Computed values

crystal & space group & method & remark & result \\
\hline
V2Ta2GeSi & No. 99 & SevenNet-0 (machine-learned potential) & - & unit cell volume (6 atoms) 90.46 Å³ \\
NbN & Fm-3m & DFT (PBEsol) & doubtful & unit cell volume 83.89 Å³; number of formula units Z 4; volume per atom 10.49 Å³ \\
Sn2Ge3Si3 & No. 38 & DFT (r2SCAN) & - & volume of the conventional unit cell (16 atoms) 393.0 Å³; volume per atom 24.56 Å³ \\
Pd5Ag2Sb & I4/mmm & DFT (r2SCAN) & - & cell volume V (16 atoms) 258.2 Å³ \\
Mo8Eu4KCs3O32 & No. 1 & hybrid DFT (HSE06) & - & cell volume V 851.0 Å³; number of formula units Z 1 \\
SbB3As4 & No. 115 & PET-MAD-S 1.6 (machine-learned potential) & - & unit cell volume (Z = 1) 137.7 Å³; volume per atom 17.21 Å³ \\
CaBaN4 & No. 5 & DFT (r2SCAN) & - & unit cell volume 187.9 Å³; number of atoms in the cell 12 \\
CuNiCaSi2 & No. 119 & DFT-LDA & - & unit-cell volume (Z = 2) 149.1 Å³; volume per atom 14.91 Å³ \\
PbCdBa & No. 194 & r2SCAN+SOC & - & conventional cell volume (6 atoms) 212.8 Å³ \\
Cu3Y4Ge5 & No. 187 & DFT (r2SCAN) & - & cell volume V 236.2 Å³; number of formula units Z 1 \\
LiClF6 & R-3 & hybrid DFT (HSE06) & - & volume of the conventional unit cell (hexagonal axes) 348.3 Å³; number of atoms in the cell 24 \\
Au2MgO4 & No. 88 & DFT (r2SCAN) & - & unit cell volume 331.5 Å³; number of formula units Z 4 \\
ZrSi4Ge5 & R3m & DFT (PBE) & - & unit cell volume (hexagonal axes, 30 atoms) 701.3 Å³; volume per atom 23.38 Å³ \\
TiZrS4 & No. 115 & DFT (r2SCAN) & - & cell volume 117.5 Å³; number of formula units Z 1 \\
Cd4MgO5 & No. 160 & MACE-MPA-0 (machine-learned potential) & - & unit-cell volume (hexagonal axes) 481.7 Å³; number of formula units Z 3 \\
ZrBaAsPO8 & No. 8 & DFT (PBEsol) & - & unit cell volume 369.4 Å³; number of formula units Z 2 \\
In3AuAs2Se2 & No. 115 & DFT (PBEsol) & - & unit-cell volume 221.7 Å³; number of formula units Z 1; volume per atom 27.71 Å³ \\
Ni2ZrSrAs2 & No. 194 & DFT (r2SCAN) & - & volume of the unit cell 222.5 Å³; number of formula units Z 2 \\
Sb & Im-3m & revPBE & - & unit-cell volume 54.77 Å³; number of atoms in the cell 2 \\
Sn2Au2LaBa & No. 164 & TPSS & - & cell volume V (Z = 1) 171.0 Å³; volume per atom 28.50 Å³ \\
Ge4S7Te & No. 160 & DFT (PBEsol) & - & volume of the unit cell (hexagonal axes) 722.8 Å³; number of atoms in the cell 36 \\
MoTa2S8 & No. 65 & PET-OMAD-S (machine-learned potential) & - & cell volume V 544.2 Å³; number of atoms in the cell 22 \\
diamond (carbon) & - & PW91 & - & cell volume (8 atoms) 45.53 Å³ \\
SnGa4Ca5 & No. 123 & DFT (r2SCAN) & - & volume of the unit cell (10 atoms) 250.6 Å³ \\
AlGaY2N4 & No. 156 & SevenNet-l3i5 (machine-learned potential) & - & unit cell volume 118.6 Å³; number of atoms in the cell 8; volume per atom 14.82 Å³ \\
W3Nb2TaC5 & No. 8 & optB88-vdW & - & cell volume 260.1 Å³; number of formula units Z 2 \\
europium(II) hydride (EuH2) & No. 62 & PET-OMat-S (machine-learned potential) & - & unit-cell volume 161.8 Å³; number of atoms in the cell 12; volume per atom 13.48 Å³ \\
NiCs2O3 & No. 63 & r2SCAN+U & - & unit-cell volume (24 atoms) 455.8 Å³ \\
Cs2CuSbBr6 & P4/mmm & PET-OMAD-S (machine-learned potential) & - & cell volume (10 atoms) 323.4 Å³ \\
Ir6CeSb & No. 225 & DFT (r2SCAN) & - & conventional cell volume (32 atoms) 514.6 Å³ \\
CuLa3N3 & No. 123 & DFT (r2SCAN) & - & volume of the conventional unit cell 124.2 Å³; number of formula units Z 1 \\
Np & P4/nmm & hybrid DFT (HSE06) & - & conventional cell volume 71.08 Å³; number of atoms in the cell 4 \\